First-principles data

crystal & space group & theory & result \\
\hline
MgHgZnS$_{3}$ & P3m1 & PET-OMAD-S+D3(BJ) (machine-learned potential) & cell volume V (Z = 1) 129.6 Å³; volume per atom 21.59 Å³ \\
GaY3N4 & P-43m & DFT-PBE & cell volume V 133.0 Å³; number of formula units Z 1; volume per atom 16.62 Å³ \\
La$_{2}$MgNiO$_{5}$ & P2$_{1}$/m & r2SCAN+U & cell volume V 969.1 Å³; number of atoms in the cell 72 \\
Fe$_{2}$CoNi$_{2}$ & R-3m & PET-OMat-S (machine-learned potential) & cell volume V (hexagonal axes) 167.1 Å³; number of formula units Z 3 \\
ferroelectric orthorhombic HfO$_{2}$ & - & DFT-PBE & cell volume V 135.1 Å³; number of atoms in the cell 12; volume per atom 11.25 Å³ \\
3R-TaSe$_{2}$ & R3m & optB88-vdW & cell volume V (hexagonal axes) 203.6 Å³; number of formula units Z 3; volume per atom 22.62 Å³ \\
BaPbAl$_{4}$Te$_{8}$ & P422 & SevenNet-l3i5 (machine-learned potential) & cell volume V (14 atoms) 487.3 Å³ \\
Al$_{2}$S$_{2}$BrI & Pmm2 & rVV10 & cell volume V 148.2 Å³; number of atoms in the cell 6 \\
CuPt-ordered InGaP2 & R3m & DFT-HSE06 & cell volume V (hexagonal axes) 276.0 Å³; number of atoms in the cell 12 \\
SrSmIr & Pnma & DFT-r2SCAN & cell volume V 332.9 Å³; number of formula units Z 4; volume per atom 27.74 Å³ \\
Au3NbSe3Te & R3m & DFT-PBEsol & cell volume V (hexagonal axes, 24 atoms) 659.7 Å³; volume per atom 27.49 Å³ \\
In$_{3}$Al$_{2}$P$_{3}$As$_{2}$ & R3m & DFT-r2SCAN & cell volume V (hexagonal axes) 737.6 Å³; number of formula units Z 3; volume per atom 24.59 Å³ \\
CoPt$_{2}$IrTe$_{6}$ & P-31m & r2SCAN+rVV10 & cell volume V 235.1 Å³; number of formula units Z 1 \\
GaB3P4 & P-43m & rSCAN & cell volume V (Z = 1) 108.8 Å³ \\
GaAl2 & C2/m & PET-OMAD-S (machine-learned potential) & cell volume V (Z = 4) 197.5 Å³ \\
Fe$_{2}$PdS$_{4}$ & C2/c & r2SCAN+rVV10 & cell volume V (Z = 4) 556.4 Å³ \\
CsRbTlInTe$_{2}$ & Pm & DFT-PBEsol & cell volume V (12 atoms) 500.1 Å³ \\
MgYAu2Zn2 & P-3m1 & AM05 & cell volume V 110.7 Å³; number of formula units Z 1 \\
Ti2SnO6 & P42/mnm & r2SCAN+U+rVV10 & cell volume V (Z = 2) 196.6 Å³ \\
FeO & P4$_{2}$/mmc & DFT-HSE06 & cell volume V 48.40 Å³; number of formula units Z 2; volume per atom 12.10 Å³ \\
PbCd$_{2}$SSe$_{2}$ & P-3m1 & TM & cell volume V (6 atoms) 141.6 Å³ \\
BaAuGa$_{3}$ & I4mm & DFT-PBEsol & cell volume V (Z = 2) 219.9 Å³ \\
InS & Pnnm & DFT-r2SCAN & cell volume V 199.8 Å³; number of atoms in the cell 8 \\
xenotime YbPO$_{4}$ & - & rev-vdW-DF2 & cell volume V 283.9 Å³; number of atoms in the cell 24 \\
Ag$_{2}$GaBSe$_{2}$S$_{2}$ & C2 & DFT-r2SCAN & cell volume V (16 atoms) 324.5 Å³ \\
NaSi$_{3}$Ge$_{3}$ & Cmc2$_{1}$ & DFT (LDA) & cell volume V 555.1 Å³; number of formula units Z 4; volume per atom 19.83 Å³ \\
AlInPSb & Pmm2 & MACE-MPA-0 (machine-learned potential) & cell volume V 110.5 Å³; number of atoms in the cell 4; volume per atom 27.62 Å³ \\
Nb$_{2}$FeZn & P4/mmm & MACE-MPA-0 (machine-learned potential) & cell volume V (Z = 1) 61.99 Å³; volume per atom 15.50 Å³ \\
HeNaCl & F-43m & PBE0 & cell volume V (Z = 4) 229.4 Å³; volume per atom 19.12 Å³ \\
AgNiF4 & P21/c & PBE+U & cell volume V 157.8 Å³; number of atoms in the cell 12; volume per atom 13.15 Å³ \\
Ni$_{7}$SbAs$_{2}$ & I4/mmm & DFT-r2SCAN & cell volume V (20 atoms) 259.0 Å³ \\
KHfPBr$_{2}$ & P-6m2 & PW91 & cell volume V 157.2 Å³; number of formula units Z 1; volume per atom 31.43 Å³ \\